| formula | method | result |
|---|---|---|
| RbTmS2(0001) with a Ba2Nb5O9(001) overlayer | r²SCAN+rVV10 | d_min (film–substrate) 2.84 Å; interfacial dipole 1.03 eV |
| Cu3NbSe4(100) with a LiBr(100) overlayer | r²SCAN+rVV10 | d_min (film–substrate) 2.48 Å |